Calculated properties

According to SevenNet-0 (machine-learned potential), TmAgSe2 (space group P-421m) has a unit cell volume (8 atoms) of 195.0 Å³ and a volume per atom of 24.38 Å³.

According to DFT-r2SCAN, CuMgSnS4 (space group Imma) has a unit cell volume (28 atoms) of 556.1 Å³.

At the DFT-r2SCAN level, La3O4I (space group No. 123) shows a unit cell volume (8 atoms) of 168.6 Å³.

According to DFT-PBEsol, calcite CaCO3 has a unit cell volume (hexagonal axes, 30 atoms) of 366.0 Å³ and a volume per atom of 12.20 Å³.

According to DFT-PBE, Ge3As4O12 (space group R3) has a unit cell volume (hexagonal axes, Z = 3) of 1475 Å³.

At the DFT-PBEsol level, Si4Ge3C (space group No. 215) shows a unit cell volume (Z = 1) of 143.4 Å³.

According to DFT-r2SCAN, BaSrCa4 (space group F-43m) has a unit cell volume of 1231 Å³ and a number of formula units Z of 4.

At the rev-vdW-DF2 level, fcc Pd shows a unit cell volume of 59.96 Å³ and a number of atoms in the cell of 4.

According to DFT-PBEsol, SnGe4SSe4 (space group No. 12) has a unit cell volume of 437.9 Å³ and a number of formula units Z of 2.

According to DFT-r2SCAN, K5Cu4O9 (space group Immm) has a unit cell volume of 639.7 Å³ and a number of formula units Z of 2.

According to DFT-r2SCAN, La2Pd (space group No. 166) (remark: doubtful: it relaxed to a cell whose proportions differ from the given one's by over 8%) has a unit cell volume (hexagonal axes) of 295.5 Å³ and a number of atoms in the cell of 9.

At the MACE-MPA-0 (machine-learned potential) level, Fe2Ni (space group No. 227) shows a unit cell volume of 283.4 Å³, a number of atoms in the cell of 24 and a volume per atom of 11.81 Å³.

At the DFT-r2SCAN level, RbBiHgF6 (space group No. 174) shows a unit cell volume (Z = 1) of 132.8 Å³ and a volume per atom of 14.76 Å³.

At the DFT-r2SCAN level, ZrSiS (space group No. 129) shows a unit cell volume of 102.5 Å³, a number of atoms in the cell of 6 and a volume per atom of 17.08 Å³.

According to PET-OMat-S (machine-learned potential), SrCaAg (space group I4mm) has a unit cell volume (Z = 2) of 206.7 Å³.

At the DFT-r2SCAN level, SrCdO2 (space group No. 166) shows a unit cell volume (hexagonal axes) of 240.7 Å³ and a number of atoms in the cell of 12.

According to BEEF-vdW, C16H22Br6F2N2Sn (space group No. 2) has a unit cell volume of 672.7 Å³, a number of formula units Z of 1 and a volume per atom of 13.73 Å³.

According to DFT-r2SCAN, TiNi2Si2 (space group No. 139) has a unit cell volume of 127.3 Å³ and a number of atoms in the cell of 10.

At the SCAN level, In2Ga2S5Se (space group No. 5) shows a unit cell volume of 413.7 Å³ and a number of formula units Z of 2.

According to r2SCAN+rVV10, InGaSe2 (space group No. 160) has a unit cell volume (hexagonal axes) of 323.0 Å³ and a number of formula units Z of 3.

At the r2SCAN+rVV10 level, Na2AgCl3 (space group No. 164) shows a unit cell volume of 255.6 Å³ and a number of atoms in the cell of 12.

According to DFT-HSE06, CuO (space group No. 160) has a unit cell volume (hexagonal axes, 18 atoms) of 201.4 Å³.

At the DFT (LDA) level, Co2IrSi6 (space group No. 71) shows a unit cell volume of 237.3 Å³ and a number of formula units Z of 2.

According to r2SCAN+rVV10, MgIn2SnO6 (space group No. 54) has a unit cell volume (Z = 8) of 978.4 Å³ and a volume per atom of 12.23 Å³.

At the PET-OMAD-S (machine-learned potential) level, NbTiAlC (space group No. 186) shows a unit cell volume of 111.3 Å³ and a number of atoms in the cell of 8.

According to DFT-r2SCAN, Cu2MnFeS4 (space group No. 113) has a unit cell volume of 297.0 Å³ and a number of formula units Z of 2.

At the MACE-MPA-0 (machine-learned potential) level, MgCd4O5 (space group No. 82) shows a unit cell volume of 318.2 Å³ and a number of formula units Z of 2.

At the r2SCAN+rVV10 level, Ge4Re3Te3 (space group No. 229) shows a unit cell volume of 759.2 Å³ and a number of atoms in the cell of 40.

At the r2SCAN+U level, rodolicoite (FePO4) shows a unit cell volume (18 atoms) of 249.1 Å³.

According to MACE-MPA-0 (machine-learned potential), EuCaTi2O6 (space group No. 123) has a unit cell volume of 120.3 Å³, a number of atoms in the cell of 10 and a volume per atom of 12.03 Å³.

At the HISS level, In4Al2NAs5 (space group No. 6) shows a unit cell volume of 283.0 Å³, a number of formula units Z of 1 and a volume per atom of 23.58 Å³.

According to DFT-PBEsol, SrZrO3 (space group Pnma) has a unit cell volume of 274.3 Å³, a number of atoms in the cell of 20 and a volume per atom of 13.71 Å³.